Compound; Symmetry; Case; Method; Remark; Result
La₄Ge₃; I4̄3d; hole transport; r²SCAN with spin–orbit coupling; The undoped crystal's own electrons and holes change the coefficient by 10 μV/K or more up to 10¹⁹ per cm³ at 300 K, up to 10²⁰ at 600 K and up to 10²⁰ at 900 K, and the second set's often at heavier doping and lower temperature too. Those values, of which some even have their sign reversed, hang on the overlap, and on giving electrons and holes the same relaxation time. r2SCAN can close a real gap. HSE06 gives these bands no gap; "S at carrier concentration 1e+18 cm⁻³ and T = 300 K -2 μV/K; S at carrier concentration 1e+19 cm⁻³ and T = 300 K 36 μV/K; S at carrier concentration 1e+20 cm⁻³ and T = 300 K 56 μV/K; S at carrier concentration 1e+21 cm⁻³ and T = 300 K 38 μV/K"
BiB₂O₄F; P3₂; beryllium-for-boron substitution, Wyckoff site 3a, x = 0.02, y = 0.4, z = 0.45; HSE; further charges may be stable; "E(−1/0) - E_VBM 0.76 eV; E_CBM - E(−1/0) 5.19 eV"
Ti₆N; Cmmm; -; HSE; -; heat of formation -0.59 eV atom⁻¹
AgSbSn; R3̄m; -; GGA-PBEsol; -; heat of formation 0.05 eV atom⁻¹
Sb₂Te₂S; R3̄m; fluorine-for-sulfur substitution; DD-RSH-CAM; -; "E(0/+1) - E_VBM 0.31 eV; E_CBM - E(0/+1) 0.00 eV"
Sn₄STe₃; R3̄m; [112̄0] axis strained uniaxially by +2%; GGA-PBEsol; doubtful: differences from other cells or methods may come from unequal k-meshes, smearings or other settings; lowest zone-center optical phonon frequency (negative if imaginary) -38.13 cm⁻¹
GaBiO₄; Cmmm; -; r²SCAN; -; "interband part of Im ε(ω) at a photon energy of 0.5 eV 0.06; interband part of Im ε(ω) at a photon energy of 0.75 eV 0.76; interband part of Im ε(ω) at a photon energy of 1 eV 1.5; interband part of Im ε(ω) at a photon energy of 1.25 eV 1.6; interband part of Im ε(ω) at a photon energy of 1.5 eV 1.6; interband part of Im ε(ω) at a photon energy of 2 eV 2.0"
Al₄BaS₇; Pmn2₁; -; r²SCAN; -; "n (E ∥ a) 2.134; refractive index n_b (E ∥ b) 2.129; n (E ∥ c) 2.134"
Pb2TeBr2; R-3m; on the lattice of Pb2TeI2; r²SCAN+rVV10; -; lowest zone-center optical phonon frequency (negative if imaginary) 37.51 cm⁻¹
Tl3SbS4; P-1; (001) surface, ending in Tl over S, from the bulk band edges; r²SCAN+rVV10; -; valence band maximum below the vacuum level 5.00 eV
C₁₁H₁₃FO₄; C2; -; HSE; -; calculated VBM–CBM gap 5.18 eV
AuGd₃O₆; P1̄; T/K = 300; r²SCAN; -; "lattice thermal conductivity along the a axis 6.6 W/(m K); lattice thermal conductivity along the b axis 7.0 W/(m K); lattice thermal conductivity along the c axis 5.5 W/(m K)"
Y₂Te₃; C2/m; -; r²SCAN+rVV10; -; "number of 4d electrons per yttrium atom in filled states 1.9; number of 5s electrons per tellurium atom in filled states 1.7; centre of gravity of the occupied Te 5s states with respect to the top of the valence band -10.47 eV; number of 5p electrons per tellurium atom in filled states 4.6; centre of gravity of the occupied Te 5p states with respect to the top of the valence band -2.04 eV"
Al₇Ag₅; Pm; neutral silver vacancy (site 2 of 5), supercell of 24 atoms; HISS; -; density of states within about 0.4 eV of the Fermi energy 0.276 states/eV per atom
ZnCo₄Fe; Cmmm; -; r²SCAN; -; "reflectivity (450 nm) 54 %; reflectivity (550 nm) 59 %; reflectivity (633 nm) 61 %; reflectivity (650 nm) 61 %"
IrRuW₂; Pmma; 193Ir Mössbauer parameters; r²SCAN; -; Ir isomer shift relative to Ir metal 0.98 mm/s